Calculated properties

Compound	Space group	Theory	Result
PtSe (platinum selenide)	P4_2/mmc	HSE06	volume of the conventional unit cell (Z = 2) 86.44 Å³
Ba2SiS4	P21/m	r²SCAN+rVV10	unit-cell volume (14 atoms) 372.4 Å³
Mg2TeSe	I-42d	r2SCAN	volume of the unit cell 477.1 Å³; number of atoms in the cell 16
beryllium phosphide	I4_1/amd	r2SCAN	volume of the conventional unit cell (80 atoms) 1057 Å³
BaGa3SbO5	P-1	r2SCAN	unit-cell volume 1272 Å³; number of formula units Z 8; volume per atom 15.90 Å³
ZrIrCuZn	I-4m2	r2SCAN	volume of the conventional unit cell (Z = 2) 122.4 Å³; volume per atom 15.29 Å³
Zn2TeSe	P3m1	MACE-MPA-0 (machine-learned potential)	cell volume V 214.3 Å³; number of atoms in the cell 8
RbBe2MnCl8 (rubidium beryllium manganese chloride)	P-1	r²SCAN+U+rVV10	cell volume (Z = 1) 269.3 Å³
zinc-blende lithium chloride	-	LDA	volume of the unit cell (8 atoms) 152.8 Å³
Mg-Pd-Zn compound Mg4Pd3Zn	R-3m	HSE06	cell volume V (hexagonal axes) 391.7 Å³; number of formula units Z 3
In3SbS6	P2_1/m	r²SCAN+rVV10	cell volume (Z = 2) 459.4 Å³
Pr-Ni-Bi compound PrNi2Bi2	P4/nmm	r2SCAN	conventional cell volume 217.5 Å³; number of atoms in the cell 10